First-principles data

Q: What does r²SCAN+rVV10 give for monolayer BiOI on Ga(010)?
A: The energy per unit area to separate the interface into unrelaxed slabs is 0.263 J/m^2, the interlayer spacing at the contact is 3.494 Å and the contact work function is 4.889 eV.

Q: What does r2SCAN give for ZrFe<sub>2</sub>Si<sub>2</sub> (001) [I4/mmm] (outermost layer a half-occupied layer of Zr, subsurface Si)?
A: The magnetization integrated within the sphere around each topmost Fe atom is 2.44 Bohr magnetons.

Task: estimate the r²SCAN+rVV10 result for SrCaMgP<sub>2</sub> [Cmc2<sub>1</sub>].
Answer: calculated E<sub>g</sub> (nonpolar reference) 0.43 eV

Q: What does GAM give for MAX-phase Nb<sub>2</sub>GaC?
A: The average volume per atom is 14 Å3/atom.

Task: estimate the MACE-MPA-0 (machine-learned potential) result for HfZr<sub>2</sub>N [C2] (ε_[100] = -0.5%, uniaxial).
Answer: strain energy per atom 0.230 meV atom⁻¹ and uniaxial normal stress (compression negative) -0.823 GPa

Task: estimate the HSE06+D3 result for BiSe<sub>2</sub> [C2/m].
Answer: average volume per atom 26 Å3/atom

Q: What does r²SCAN+SOC give for Ir<sub>6</sub>Zn<sub>3</sub>AlGa<sub>2</sub> [Immm]?
A: The formation energy is -0.5 eV atom⁻¹.

Task: estimate the r²SCANh result for Y<sub>17</sub>Bi<sub>6</sub>InO<sub>36</sub> [P1].
Answer: calculated band gap 3.6 eV

Q: What does r2SCAN give for Nb<sub>6</sub>PtGa [I4/mmm]?
A: The optical absorption per unit volume of a small spherical particle in water between 400 and 700 nm is 12 μm²/μm³ and the optical absorption per unit volume of a small spherical particle in water between 700 and 1350 nm is 3.8 μm²/μm³.

Task: estimate the r²SCAN with HSE06 band edges result for fluorine replacing oxygen in Bi<sub>2</sub>S<sub>6</sub>O<sub>21</sub> [P-1] (Wyckoff 2i, x = 0.26, y = 0.72, z = 0.44, growth conditions giving the defect its lowest formation energy).
Answer: E<sub>form</sub> (E<sub>F</sub> at midgap) 0.61 eV

Task: estimate the r2SCAN result for Co<sub>33</sub>Zr<sub>67</sub> glass (remark: a learned potential made the glass).
Answer: density d 7.17 g/cm^3

Task: estimate the r2SCAN result for YMgPt<sub>2</sub>Ga<sub>4</sub> [Amm2].
Answer: CIELAB lightness L* 79, colour parameter a* -2, yellowness (b*) 5 and C*<sub>ab</sub> 5

Q: What does r2SCAN give for YPdGa<sub>3</sub> [Pnma]?
A: The imaginary part of the interband dielectric function at 0.5 eV is 54, the imaginary part of the interband dielectric function at 0.75 eV is 53, the imaginary part of the interband dielectric function at 1 eV is 37, the imaginary part of the interband dielectric function at 1.25 eV is 26, the imaginary part of the interband dielectric function at 1.5 eV is 23 and the imaginary part of the interband dielectric function at 2 eV is 22.

Task: estimate the r²SCAN + SOC result for SiP<sub>2</sub>Se<sub>6</sub> [R3] (remark: The undoped crystal's own electrons and holes change the coefficient by 10 μV/K or more up to 10¹⁸ per cm³ at 900 K, and the second set's often at heavier doping and lower temperature too. Those values hang on the gap, and on giving electrons and holes the same relaxation time. r2SCAN usually makes a gap too narrow. HSE06 gives these bands a gap of 1.72 eV).
Answer: ratio of electrical conductivity to relaxation time at 900 K without doping 0.0040 ×10¹⁸ per Ω m s

Task: estimate the r2SCAN result for a neutral tellurium monovacancy in Ge(TeO<sub>3</sub>)<sub>2</sub> [P2<sub>1</sub>/c] (Te-rich growth conditions).
Answer: variation of the total magnetic moment 0.0 Bohr magnetons

Task: estimate the r²SCAN+rVV10 result for Rb<sub>2</sub>AmBr<sub>6</sub> [C2/m].
Answer: electron band mass 3.10 m₀

Q: What does HSE06 give for La<sub>2</sub>CuMnO<sub>6</sub> [C2/m]?
A: The electronic part of the relative permittivity (ε<sub>el</sub>) is 5.75, the index of refraction is 2.40, the optical birefringence is 0.088, the optical reflectivity at photon energies below E<sub>g</sub> is 0.169 and the electronic polarizability α<sub>e</sub> is 17.3 Å³ per formula unit.

Q: What does r2SCAN give for RhPS<sub>4</sub> [P-1]?
A: The E<sub>g</sub> (r2SCAN, no SOC) is 1.36 eV.

Task: estimate the r²SCAN+U+rVV10 shifted to the HSE06 gap result for TiBr<sub>3</sub> [P-1].
Answer: index of refraction at 589 nm for light polarized 54° from the c-axis 2.09, refractive index at 589 nm for light polarized at 30° to b 2.19 and refractive index at 589 nm for light polarized at 26° to a 2.35

Task: estimate the r2SCAN result for BaRhZnGa [R3m].
Answer: R(450 nm) 53 %, R(550 nm) 55 %, R(633 nm) 53 % and R(650 nm) 54 %

Task: estimate the r2SCAN result for margarosanite (Ca<sub>2</sub>PbSi<sub>3</sub>O<sub>9</sub>).
Answer: maximum polar LO phonon wavenumber 1072 1/cm

Q: What does r2SCAN give for NaCaCrH6 [F-43m]?
A: The electron density-of-states effective mass is 3.3 m₀, the CB effective density of states at room temperature is 1.5e+20 cm⁻³, the energy offset of the next same-spin conduction band is 0.00 eV, the density-of-states mass m<sub>d</sub>* for holes is 46 m₀, the effective density of states in the valence band at room temperature is 7.9e+21 cm⁻³ and the VB1–VB2 splitting in the spin channel of the VBM is 0.00 eV.

Q: What does r2SCAN give for Cu<sub>34</sub>Fe<sub>21</sub>P<sub>22</sub>Zr<sub>23</sub> glass (remark: a learned potential made the glass)?
A: The density d is 6.99 g/cm^3.

Task: estimate the r²SCAN+rVV10 result for AsTeSe<sub>4</sub> (201) [C2/m] (outermost layer a half-occupied layer of Se, subsurface As).
Answer: vacuum work function 5.2 eV